| formula | space group | functional | remark | result |
|---|---|---|---|---|
| Heusler GdPd2In | - | GGA-PBEsol | other calculations of this phase find no net moment | total magnetic moment 7.16 μB/formula unit |
| TiFe | Pm-3m | r²SCAN | - | magnetic moment 0.00 μB per formula unit |
| tetragonal PrPd2Si2 | I4/mmm, #139 | GAM | not the ground state | total spin moment 2.52 μB per formula unit |
| rhombohedral Li2CoMnCl6 | R3, #146 | r2SCAN+U | - | total magnetic moment per formula unit 2.0 μB |
| triclinic Rb2CdNp3O12 | P-1, #2 | r2SCAN+U | - | net moment per formula unit 1.00 μB |
| monoclinic Hg2Zn2TeS3 | C2, #5 | r2SCAN+rVV10 | - | magnetic moment 0.00 μB/formula unit |
| orthorhombic YCr6Ge6 | Amm2, #38 | r²SCAN | - | total magnetic moment per formula unit 0.00 μB |
| HfTi2TaO8 | Cmmm | GGA-PBEsol | another spin order may be lower | magnetic moment 0.95 μB/formula unit |
| monoclinic FeCoSn2 | P2/m, #10 | DFT-LDA | other calculations of this phase find no net moment | net magnetic moment 1.31 μB/formula unit |
| NiIn2 | I4/mcm | r²SCAN | - | magnetic moment 0.00 μB/formula unit |
| tolbachite (copper(II) chloride) | C2/m, #12 | r2SCAN0 | in its own antiferromagnetic order | magnetic moment 0.00 μB/formula unit |
| hexagonal CsCeTeS | P-6m2, #187 | r2SCAN+rVV10 | - | net moment 0.00 μB/formula unit |
| orthorhombic ZrGe (zirconium monogermanide) | Cmcm, #63 | r²SCAN | - | total magnetic moment 0.00 μB per formula unit |
| Na4Al3HSi3O14 | Cc | r²SCAN | - | total spin moment 0.00 μB/formula unit |
| C16H20MnN6O8 | P-1 | r2SCAN+rVV10 | - | net moment per formula unit 5.00 μB |
| SnVO4 | I41md | r2SCAN+U+rVV10 | - | total magnetic moment 0.00 μB per formula unit |